Simulation summary

At the PET-MAD-S 1.6 (machine-learned potential) level, CaSn<sub>2</sub> [R-3m, no. 166] (remark: without LO-TO splitting) shows a highest-frequency Γ mode without LO–TO splitting of 178 1/cm. According to PET-OMat-S (machine-learned potential), Ga<sub>3</sub>PdSr [I4mm, no. 107] (remark: without LO-TO splitting) has a highest-frequency Γ mode without LO–TO splitting of 191 1/cm. According to r2SCAN+rVV10, CaH<sub>4</sub>O<sub>4</sub>P<sub>2</sub> [C2/c, no. 15] (remark: without LO-TO splitting) has a highest-frequency Γ mode without LO–TO splitting of 2433 1/cm. According to PBEsol, Cs3AsO4 [P63] (on the lattice of Tl3AsO4) (remark: without LO-TO splitting) has a highest-frequency Γ mode without LO–TO splitting of 784 1/cm. According to HSE06, HgLi<sub>2</sub>S<sub>3</sub>SiTe [Cm, no. 8] (remark: without LO-TO splitting) has a highest-frequency Γ mode without LO–TO splitting of 524 1/cm. According to rev-vdW-DF2, AlSiTe [R-3m, no. 166] (remark: without LO-TO splitting) has a highest-frequency Γ mode without LO–TO splitting of 472 1/cm. According to PBEsol, Cd<sub>2</sub>SeTe<sub>3</sub>Zn<sub>2</sub> [C2, no. 5] (on the lattice of Zn2Cd2STe3) (remark: without LO-TO splitting) has a highest-frequency Γ mode without LO–TO splitting of 217 1/cm. At the PBEsol level, AlNiRuTa [F-43m, no. 216] (remark: without LO-TO splitting) shows a highest-frequency Γ mode without LO–TO splitting of 298 1/cm.